Formula; Space group; Functional; Remark; Result
AsMg3Rh4; No. 139; DFT (r2SCAN); -; "cell volume V 228.3 Å³; number of atoms in the cell 16; volume per atom 14.27 Å³"
Zr3PtS8; P-3m1; r2SCAN+D3(BJ); doubtful; "cell volume V (12 atoms) 258.9 Å³; volume per atom 21.58 Å³"